First-principles data

crystal & symmetry & case & theory & remark & result & experimental value \\
\hline
MoBiO$_4$ & Pna2$_1$, No. 33 & - & r2SCAN+U & - & mass density 7.41 g/cm^3; signed distance to the hull of all other phases (positive above) 39 meV/atom & - \\
Co2B & I4/mcm & - & DFT-r2SCAN & - & mass density 8.29 g/cm^3; signed distance to the hull of all other phases (positive above) 9 meV/atom; energy of cohesion 5.40 eV per atom; electronic density of states at the Fermi level N(E$_F$) 0.41 per eV per atom & density = 8100 kg/m³ \\
NiAs$_2$O$_6$ & P$\bar{3}$1m, No. 162 & - & r2SCAN+U & - & mass density 5.76 g/cm^3; signed distance to the hull of all other phases (positive above) -52 meV/atom & - \\
WInN$_3$ & C2/c, No. 15 & - & DFT-r2SCAN & - & mass density 8.35 g/cm^3; signed distance to the hull of all other phases (positive above) 77 meV/atom; energy of cohesion 5.19 eV per atom & - \\
AgCNSe & Pnnm, No. 58 & - & DFT-r2SCAN & - & mass density 3.960 g/cm^3; nearest-neighbor distance averaged over all atoms 1.585 Å; unit-cell parameter a 7.269 Å; b-axis lattice constant 11.33 Å; lattice constant c 4.334 Å; average distance from the Se site to its first coordination shell 1.810 Å & - \\
NiSi$_2$Se$_5$F & P1, No. 1 & - & r2SCAN+rVV10 & - & mass density 4.10 g/cm^3; signed distance to the hull of all other phases (positive above) 44 meV/atom; energy of cohesion 4.04 eV per atom; electronic density of states at the Fermi level N(E$_F$) 0.14 per eV per atom & - \\
Y3Zn4Si4 & Immm & - & DFT-r2SCAN & - & mass density 5.28 g/cm^3; signed distance to the hull of all other phases (positive above) 7 meV/atom; energy of cohesion 3.96 eV per atom; electronic density of states at the Fermi level N(E$_F$) 0.26 per eV per atom & - \\
non-crystalline Si$_{0.51}$La$_{0.3}$Zr$_{0.19}$O$_{1.023}$N$_{0.551}$ & - & - & r2SCAN+rVV10 & a learned potential made the glass & ρ 4.60 g/cm^3 & - \\
SrFe2O4 & P21/c & - & r2SCAN+U & - & mass density 4.33 g/cm^3; signed distance to the hull of all other phases (positive above) 2 meV/atom & - \\
Au$_2$Pd$_3$Sc & Cmmm, No. 65 & - & DFT-r2SCAN & - & mass density 12.88 g/cm^3; signed distance to the hull of all other phases (positive above) -16 meV/atom; energy of cohesion 4.51 eV per atom; electronic density of states at the Fermi level N(E$_F$) 0.31 per eV per atom & - \\
VSn$_2$La$_{12}$KO$_{24}$ & R3, No. 146 & - & DFT-r2SCAN & - & mass density 5.68 g/cm^3; signed distance to the hull of all other phases (positive above) 112 meV/atom & - \\
HfZnAg$_2$Te$_4$ & I$\bar{4}$2m, No. 121 & - & DFT-r2SCAN & - & mass density 6.282 g/cm^3; nearest-neighbor distance averaged over all atoms 2.714 Å; unit-cell parameter a 6.323 Å; lattice constant c 12.82 Å; mean distance d$_{avg}$ of the 4 nearest atoms from the Hf site 2.747 Å & - \\
non-crystalline As$_{37}$Se$_{63}$ & - & - & r2SCAN+rVV10 & a learned potential made the glass & ρ 4.37 g/cm^3 & - \\
HgCuHf$_3$B$_5$ & P$\bar{3}$m1, No. 164 & - & DFT-r2SCAN & - & mass density 11.71 g/cm^3; energy of cohesion 6.21 eV per atom; electronic density of states at the Fermi level N(E$_F$) 0.156 per eV per atom & - \\
amorphous Al38Si30Ta25Y7 oxide & - & - & a learned potential & - & ρ 4.034 g/cm^3; atomic number density 70.089 atoms/nm³; average cation coordination number 4.613 & - \\
MoZnN$_2$ & P6$_3$mc, No. 186 & - & DFT-r2SCAN & - & mass density 7.51 g/cm^3; signed distance to the hull of all other phases (positive above) 16 meV/atom; energy of cohesion 4.58 eV per atom & - \\
BeLiP & P6$_3$mc, No. 186 & - & DFT-r2SCAN & - & mass density 2.16 g/cm^3; signed distance to the hull of all other phases (positive above) 45 meV/atom; energy of cohesion 3.54 eV per atom & BeLiP (anti-PbFCl type, P4/nmm): density = 1.98 g/cm³ \\
CaSO$_4$ & P2$_1$/c, No. 14 & - & r2SCAN+rVV10 & - & mass density 2.86 g/cm^3; signed distance to the hull of all other phases (positive above) 32 meV/atom; energy of cohesion 5.19 eV per atom & CaSO4 (Cmcm): cohesive energy = 2887.8 kJ/mol (298.15 K, enthalpy of atomisation at 298 K); CaSO4 (anhydrite, Cmcm): density = 2.963 g/cm³ (299 K) \\
WMgTe$_3$O$_{12}$ & P2, No. 3 & - & DFT-r2SCAN & - & mass density 5.63 g/cm^3 & - \\
MnCo3 & P4/mmm & - & DFT-r2SCAN & - & mass density 8.35 g/cm^3; signed distance to the hull of all other phases (positive above) -7 meV/atom; energy of cohesion 4.48 eV per atom; electronic density of states at the Fermi level N(E$_F$) 0.47 per eV per atom & - \\
Ti$_4$Sr$_3$BaO$_{12}$ & I4mm, No. 107 & - & DFT-r2SCAN & - & mass density 5.34 g/cm^3; signed distance to the hull of all other phases (positive above) 5 meV/atom; energy of cohesion 6.45 eV per atom & - \\
ZrNH & P$\bar{6}$2m, No. 189 & - & DFT-r2SCAN & - & mass density 6.48 g/cm^3; signed distance to the hull of all other phases (positive above) -60 meV/atom; energy of cohesion 5.63 eV per atom & - \\
ZnBiLaO$_4$ & C222$_1$, No. 20 & NM calculation & r2SCAN+rVV10 & - & mass density 7.87 g/cm^3; energy of cohesion 5.04 eV per atom & - \\
Mo$_6$ScLa$_7$O$_{30}$ & R$\bar{3}$, No. 148 & - & r2SCAN+U & - & mass density 5.96 g/cm^3; signed distance to the hull of all other phases (positive above) 2 meV/atom & - \\